Calculated properties

We ran r2SCAN on antiperovskite Co3MgC and found that its real dielectric function ε1(633 nm) is -2.4 and its imaginary permittivity ε″ at 633 nm is 21.

We ran r2SCAN on In9Ag2La3 (Immm) and found that its real dielectric function ε1(633 nm) is -3.2 and its imaginary permittivity ε″ at 633 nm is 24.

When Rh4Ti3Sc (P4/mmm) is calculated with r2SCAN, the real dielectric function ε1(633 nm) is 1.1 and the imaginary permittivity ε″ at 633 nm is 16.

When Ga2Zn2Mg3 (Immm) is calculated with r2SCAN, the real dielectric function ε1(633 nm) is -2.4 and the imaginary permittivity ε″ at 633 nm is 50.

When Sn3Zn5Sr2 (Ibam) is calculated with r2SCAN, the real dielectric function ε1(633 nm) is 6.4 and the imaginary permittivity ε″ at 633 nm is 26.

When InY2La (P4/mmm) is calculated with r2SCAN, the real dielectric function ε1(633 nm) is 0.13 and the imaginary permittivity ε″ at 633 nm is 19.

We ran r2SCAN on fcc Au and found that its real dielectric function ε1(633 nm) is -9.7 and its imaginary permittivity ε″ at 633 nm is 1.4.

When Sc3RhZn8 (R3m) is calculated with r2SCAN, the real dielectric function ε1(633 nm) is -2.9 and the imaginary permittivity ε″ at 633 nm is 21.

We ran r2SCAN on Al4AgSr (Cmcm) and found that its real dielectric function ε1(633 nm) is -14 and its imaginary permittivity ε″ at 633 nm is 32.

When Co5W (P-62m) is calculated with r2SCAN, the real dielectric function ε1(633 nm) is 5.6 and the imaginary permittivity ε″ at 633 nm is 31.

When Mg2Zn (P-62m) is calculated with r2SCAN, the real dielectric function ε1(633 nm) is -35 and the imaginary permittivity ε″ at 633 nm is 21.

When RhTi3C (Imma) is calculated with r2SCAN, the real dielectric function ε1(633 nm) is 7.1 and the imaginary permittivity ε″ at 633 nm is 20.